Calculated properties

compound & symmetry & functional & result \\
\hline
Ti2Nb3S2 & I4/mmm & r2SCAN & unit cell volume (14 atoms) 241.4 Å³ \\
Li$_{2}$CrO$_{3}$ & C2/c & PBE+U & volume of the unit cell (24 atoms) 247.9 Å³; volume per atom 10.33 Å³ \\